Simulation summary

With PBEsol+DMFT, we obtain for Ni$_3$Cu(110) in P4/mmm (film thickness 3.5 Å) an electronic specific heat coefficient C$_{el}$/T of 157.24 mJ/(mol K²).

Calculations on CoIr$_2$Pd$_2$ in I4/mmm with PBEsol+DMFT yield an electronic specific heat coefficient C$_{el}$/T of 30.185 mJ/(mol K²).

Calculations on Zr2WVS8 in Pmm2 with PBEsol+DMFT yield an electronic specific heat coefficient C$_{el}$/T of 50.16 mJ/(mol K²).

With PBEsol+DMFT, we obtain for Ca$_2$Ti$_2$O$_5$ in P4/mmm an electronic specific heat coefficient C$_{el}$/T of 9.171 mJ/(mol K²).

Calculations on Pd$_3$Si$_4$ in C2/m with PBEsol+DMFT yield an electronic specific heat coefficient C$_{el}$/T of 5.096 mJ/(mol K²).

With PBEsol+DMFT, we obtain for GdFe$_2$ in Fd-3m (remark: not the ground state) an electronic specific heat coefficient C$_{el}$/T of 45.12 mJ/(mol K²).

With PBEsol+DMFT, we obtain for CsCoS$_2$ in Immm (-3.6% [001] uniaxial strain) an electronic specific heat coefficient C$_{el}$/T of 20.576 mJ/(mol K²).

Calculations on LaFe$_2$Ga$_2$ in I4/mmm with PBEsol+DMFT yield an electronic specific heat coefficient C$_{el}$/T of 158.40 mJ/(mol K²).

With PBEsol+DMFT, we obtain for FeGe2 in I4/mcm (-1.6% uniaxial strain along [001]) an electronic specific heat coefficient C$_{el}$/T of 32.79 mJ/(mol K²).

Calculations on Co$_2$Ir$_2$Rh in P4/n (periodic 2/2 multilayer) with PBEsol+DMFT yield an electronic specific heat coefficient C$_{el}$/T of 41.230 mJ/(mol K²).

Calculations on Bf-TiB with PBEsol+DMFT yield an electronic specific heat coefficient C$_{el}$/T of 2.712 mJ/(mol K²). In the lab, TiB (Pnma) shows a Sommerfeld coefficient of 2.96 mJ/(mol K²).

Calculations on TaFe$_4$Cd in F-43m with PBEsol+DMFT yield an electronic specific heat coefficient C$_{el}$/T of 74.16 mJ/(mol K²).

With PBEsol+DMFT, we obtain for Ca$_2$CrP$_3$ in P-1 an electronic specific heat coefficient C$_{el}$/T of 9.876 mJ/(mol K²).

With PBEsol+DMFT, we obtain for Co2Hf3Ge4 in C2/m an electronic specific heat coefficient C$_{el}$/T of 15.084 mJ/(mol K²).

Calculations on Ti$_3$Pd$_2$PtIn$_3$ in P-62m (+2.4% [0001] uniaxial strain) with PBEsol+DMFT yield an electronic specific heat coefficient C$_{el}$/T of 27.936 mJ/(mol K²).

With PBEsol+DMFT, we obtain for Ti2VSi2 in P4/mbm an electronic specific heat coefficient C$_{el}$/T of 7.530 mJ/(mol K²).

Calculations on SmCuO$_3$ in Pm-3m with PBEsol+DMFT yield an electronic specific heat coefficient C$_{el}$/T of 3.215 mJ/(mol K²).

Calculations on Y$_4$Co$_3$Zn in Pmm2 (biaxially strained by -1% in the (010) plane) with PBEsol+DMFT yield an electronic specific heat coefficient C$_{el}$/T of 35.424 mJ/(mol K²).

With PBEsol+DMFT, we obtain for VRe in P2$_1$/m (+4.5% [010]/[100] shear strain) an electronic specific heat coefficient C$_{el}$/T of 3.080 mJ/(mol K²).

Calculations on PtPdNiGa in Pmmm with PBEsol+DMFT yield an electronic specific heat coefficient C$_{el}$/T of 21.420 mJ/(mol K²).

Calculations on VW2CN2 in C2 with PBEsol+DMFT yield an electronic specific heat coefficient C$_{el}$/T of 6.054 mJ/(mol K²).

With PBEsol+DMFT, we obtain for VMo$_3$S$_7$Se in Cm an electronic specific heat coefficient C$_{el}$/T of 7.96 mJ/(mol K²).

Calculations on Mo$_2$V$_2$STe$_7$ in P3m1 (+1% [0001] uniaxial strain) with PBEsol+DMFT yield an electronic specific heat coefficient C$_{el}$/T of 46.74 mJ/(mol K²).

Calculations on Ti2V3CN4 in P-6m2 with PBEsol+DMFT yield an electronic specific heat coefficient C$_{el}$/T of 20.02 mJ/(mol K²).

Calculations on TaTiSi in P4/nbm (periodic 2/2 multilayer) with PBEsol+DMFT yield an electronic specific heat coefficient C$_{el}$/T of 3.423 mJ/(mol K²).

Calculations on NbWMoS$_6$ in P3m1 with PBEsol+DMFT yield an electronic specific heat coefficient C$_{el}$/T of 6.633 mJ/(mol K²).

With PBEsol+DMFT, we obtain for La$_3$Ni$_2$S$_6$ in I4/mmm (biaxially strained by -1.2% in the (001) plane) an electronic specific heat coefficient C$_{el}$/T of 30.90 mJ/(mol K²).

With PBEsol+DMFT, we obtain for Ni$_6$AgSb in P-6m2 an electronic specific heat coefficient C$_{el}$/T of 49.312 mJ/(mol K²).

With PBEsol+DMFT, we obtain for HfCoGe2 in P4/nmm an electronic specific heat coefficient C$_{el}$/T of 6.180 mJ/(mol K²).

Calculations on a (001) film of CoPt (about 7 Å thick, with Ni for the outermost Pt) with PBEsol+DMFT yield an electronic specific heat coefficient C$_{el}$/T of 100.34 mJ/(mol K²).

With PBEsol+DMFT, we obtain for Ca2IrRhN2 in Pmmm an electronic specific heat coefficient C$_{el}$/T of 6.996 mJ/(mol K²).

Calculations on Pt$_2$Rh$_2$CuAl$_3$ in Pmm2 (periodic 2/2 multilayer) with PBEsol+DMFT yield an electronic specific heat coefficient C$_{el}$/T of 5.144 mJ/(mol K²).